First-principles data

According to r2SCAN+D4 with independent particles and HSE06's gap, at 589 nm, ScTeI (space group No. 59) (gap: HSE06, wavelength: 589, thickness: 500) has a refractive index n (λ = 589 nm) of 3.25 and an optical birefringence at 589 nm of 0.685. At the r2SCAN with independent particles and HSE06's gap, at 589 nm level, ThZr2GeO8 (space group No. 121) shows a refractive index n (λ = 589 nm) of 2.08.